compound  symmetry  system  theory  remark  result
AuCs₅P₂  #194  -  r2SCAN+rVV10  -  occupation n_5p per Cs atom 5.9; occupied Cs 5p band center relative to the valence band maximum -10.28 eV; occupation n_5d per Au atom 9.7; occupied Au 5d band center relative to the valence band maximum -4.16 eV; occupation n_3p per P atom 4.6; occupied P 3p band center relative to the valence band maximum -1.16 eV
TaMn₆O₁₂  #148  -  hybrid DFT (HSE06)  -  calculated bandgap Eg for a single spin orientation 5.14 eV
InAu₂Zr₃  #123  -  DFT (r2SCAN)  -  calculated bandgap 0.00 eV
elpasolite Cs2NaBiF6  Fm-3m  holes  r2SCAN with spin–orbit coupling  The holes are so heavy that they may hop rather than move in bands, which the calculation assumes  S (300 K, doping 1e+18 cm⁻³) 805 μV K⁻¹; S (300 K, doping 1e+19 cm⁻³) 606 μV K⁻¹; S (300 K, doping 1e+20 cm⁻³) 408 μV K⁻¹; S (300 K, doping 1e+21 cm⁻³) 205 μV K⁻¹
HfPtGa6  R-3m  -  DFT (r2SCAN)  -  imaginary part of the interband dielectric function at 3 eV 20; imaginary part of the interband dielectric function at 5 eV 7.9
CrV₄Te₄  #87  -  DFT (r2SCAN)  -  enthalpy of formation -0.34 eV atom⁻¹
Zr4PtSi  P4/mcc  Ta substituting for Zr, 12.5% Ta  rMS-RPBEl  -  average DOS within approximately ±0.4 eV of the Fermi level 0.891 states/eV per atom
MgHfPt  P4/nmm  -  DFT (r2SCAN)  -  CIE L* 84; CIELAB red-green coordinate a* -4; b* (CIELAB color) 12; chroma C* 12
Pb2ZrTiO6  P4mm  F on O's site, site 1b at 0.5 0.5 0.85  r2SCAN with HSE06 band edges  further charges may be stable  ZPL position for hole capture by a center of charge 0 2.78 eV; dFC (hole capture, initial charge state 0) 0.80 eV; average phonon energy ⟨ħω⟩ for hole trapping at a defect of charge 0 81 meV; Huang–Rhys factor S (lower bound, hole capture, q = 0) 9.9; crossing-point barrier for nonradiative multiphonon hole capture by the center in charge state 0 1.22 eV; peak emission energy Eem for hole capture at charge 0 (if radiative) 1.98 eV
TiSn9O20  C2/m  -  DFT (r2SCAN)  -  1D u_rms(Ti) at 0 K 0.039 Å; 1D u_rms(Sn) at 0 K 0.029 Å; 1D u_rms(O) at 0 K 0.053 Å
PdIrTiHf  #216  -  DFT (r2SCAN)  -  R(450 nm) 26 %; R(550 nm) 41 %; R(633 nm) 53 %; R(650 nm) 55 %
AlIn₂Pd₅  #55  -  DFT (r2SCAN)  -  unsigned quadrupole coupling constant (QCC) of Al 7.27 MHz; frequency of the uppermost Al NQR line 2.13 MHz
LuKO₂  #166  -  DFT (r2SCAN)  -  unsigned quadrupole coupling constant (QCC) of Lu 1477 MHz; frequency of the uppermost Lu NQR line 317 MHz; principal component of the electric field gradient at the oxygen site -0.091 ×10²¹ V/m²; electric field gradient asymmetry η at the oxygen nucleus 0.00; unsigned quadrupole coupling constant (QCC) of O 0.056 MHz; frequency of the uppermost O NQR line 0.017 MHz
amorphous Al2SiO5  -  C on O's site, mean over sites  hybrid DFT (HSE06)  this method missed its lab check; a learned potential made the glass; HSE06 spreads holes too much in silica; often inside a band  vertical defect level above Ev, charge state +1 to +2 -0.19 eV; vertical transition level (+1 → +2), depth below the conduction band minimum 5.92 eV
Zn₂Ba₂Sb₂O  #194  -  r2SCAN+rVV10  -  shear elastic modulus 34.8 GPa; Young's modulus (Y) 85.5 GPa; transverse contraction ratio 0.23; volumetric mass density 6.06 g/cc; hydrostatic bulk modulus 52.0 GPa; universal anisotropy index (5G_V/GR + KV/KR − 6) 0.13
montroydite (HgO)  Pnma  +3.38% shear strain between [100] and [001]  rVV10  -  lowest optical phonon frequency at Γ (imaginary shown as negative) 36.20 1/cm
ordered Mg₀.₇₅Zn₀.₂₅O  #123  -  DFT (r2SCAN)  -  elastic modulus c11 343 GPa; elastic modulus c12 63.0 GPa; elastic modulus c13 112 GPa; elastic modulus c33 299 GPa; elastic modulus c44 138 GPa; elastic modulus c66 91.7 GPa
V2OF5  C2  -  r2SCAN+U  -  average Bader charge of V 2.24 e; average Bader charge of O -0.90 e; average Bader charge of F -0.71 e
Cs2LiRh3F12  R-3m  -  r2SCAN with spin–orbit coupling  -  band gap Eg including spin-orbit coupling (r2SCAN) 1.51 eV
Ca₄SbNTe  #63  -  r2SCAN+rVV10  -  Pugh's ductility index (B/G) 1.50; longitudinal wave velocity 5.02 km/s; transverse wave speed cT 2.99 km/s; Debye sound velocity vD 3.31 km/s; characteristic Debye temperature Θ 333 K; glass limit of κ_lat 0.70 W/mK
SrBa₂I₆  #189  -1.6% uniaxial strain along [11-20]  hybrid DFT (HSE06)  -  mean lateral strain ε_lat 0.623 %
FeCe₂O₅  #62  -  r2SCAN+U  -  net magnetic moment μ 0.00 μ_B/atom
Ta2W3S10  Cm  sheet, 1 layer  HSE06+D3(BJ)  -  calculated bandgap 0.00 eV
orthorhombic MoO₃ (100) on cubic RuSe₂ (100)  -  -  r2SCAN+rVV10  -  work of separation W_sep 0.472 J/m2; shortest film–substrate distance 2.11 Å; interface dipole potential 1.96 eV